Computed values

We ran r²SCAN+U on VAlAsO6 (P42nm) and found that its Neel temperature is 22 K, its mean field temperature is 30 K, its Curie Weiss temperature is -31 K, its magnon bandwidth is 17 meV, its fastest magnon speed is 10 km/s and its slowest magnon speed is 5.2 km/s.